DFT results

Y5Sc (Cm) by DFT-r2SCAN (remark: metallic, and in good metals electrons carry most of the heat) → bulk-to-shear modulus ratio 1.49, longitudinal speed of sound 4.38 km/s, shear sound velocity 2.61 km/s, average speed of sound 2.89 km/s, Debye temperature 270 K, minimum lattice thermal conductivity 0.53 W/m·K